crystal, space group, case, method, remark, result, experimental value
orthorhombic BeBrF, "Cmc21, orthorhombic", -, r2SCAN+rVV10, -, exfoliation energy per unit area 10.8 meV/Å², -
tetragonal CsScF4, "P4/mmm, tetragonal", -, r2SCAN+rVV10, -, ρ 3.86 g cm⁻³; formation energy with respect to competing phases 14 meV/atom; E_coh per atom 5.35 eV per atom, -
cubic Na3LiBe4F12, "Ia-3, cubic", -, HSE06 hybrid DFT, -, calculated energy band gap 10.32 eV, -
hexagonal K3MoS3, "P-62m, hexagonal", -, r2SCAN+rVV10, -, atomic volume 27.7 Å³/atom, -
tetragonal PrPaB4C4, "P4/m, tetragonal", -, "PBEsol, Reuss's bound at 300 K", -, Reuss lower bound on the bulk modulus at T = 300 K from GGA-PBEsol 181 GPa, -
body-centered cubic elemental rubidium, -, under 6 GPa, DFT-LDA, doubtful, mean linear thermal expansivity at 300 K 2.359 ppm/°C; Grüneisen constant γ at 300 K 0.140, "Rb (Im-3m) at ambient pressure: linear thermal expansion coefficient = 90 10⁻⁶/K (293 K); Rb (bcc, Im-3m) at ambient pressure: Grüneisen parameter = 1.48"
tetragonal PtAu, "P4/mmm, tetragonal", -, r2SCAN meta-GGA, -, ρ 19.85 g cm⁻³; E_coh per atom 4.53 eV per atom; density of states at the Fermi level 0.71 per eV per atom, -
rhombohedral Mg2PI, "R-3m, rhombohedral", -, DFT-LDA, -, bulk modulus B 51 GPa, -
cinnabar mercury(II) telluride, -, under 1 GPa, PW91, -, calculated smallest valence-to-conduction band gap at the same k-point 0.592 eV, "HgTe (zincblende, F-43m) at ambient pressure: band gap = 0.0 eV (298 K, zero-gap, direct)"
monoclinic Mg2NiMn3O8, "C2/m, monoclinic", -, r2SCAN meta-GGA, -, maximum magnetic moment on an individual atom 3.28 μ_B; Js 0.72 T; energy of the lowest non-ferromagnetic order relative to the ferromagnetic state -14.4 meV per magnetic atom, -
rhombohedral Zn2TiSnO6, "R3, rhombohedral", +1% [0001] uniaxial strain, rigid-ion Morse (force field), -, atomic volume 10.6 Å³/atom, -
cubic InTe (indium(II) telluride), "F-43m, cubic", -, "r2SCAN+rVV10, from the optical spectrum", -, intraband plasma frequency 3.20 eV, -
monoclinic H3IO3·H2O, "P21, monoclinic", -, r2SCAN+D4, -, total magnetic moment per atom 0.00 Bohr magnetons per atom, -
CsNaMn4P4, P-3m1, -, r2SCAN meta-GGA, -, atomic volume 21.6 Å³/atom, -
MnV2O4, I41/a, "u: 8.0, double counting: following, kelvin: 600", "PBEsol+DMFT at 600 K with U = 8 eV, paramagnetic", -, band gap of the paramagnetic state from DMFT 1.5 eV; maximum single-axis long-lived local moment of the paramagnetic phase from DMFT 4.8 μ_B; largest equal-time local moment along one axis in DMFT 4.86 μ_B, -
monoclinic Sb2STe2, "C2/m, monoclinic", "2D sheet, 2-layer-thick film", PBE+D3(BJ), -, energy of cleavage 0.48 J m-2, -